Compound	Symmetry	Theory	Result
cubic Al1 F6 Na1 Tl2	Fm-3m	DFT (r2SCAN)	reciprocal of the direction-averaged inverse hole effective mass 1.125 m₀
hexagonal Ba1 In1 Zn1	P-6m2	DFT (r2SCAN)	average QTAIM charge of Ba 1.21 e; average QTAIM charge of Zn -0.45 e; average QTAIM charge of In -0.76 e
WMoTe2Se2	P-3m1	r2SCAN+rVV10	formation enthalpy -0.42 eV atom⁻¹
trigonal Ca1 Cl6 Li1 Sb1	P-31c	r2SCAN+rVV10	volume per atom 24.7 Å³ per atom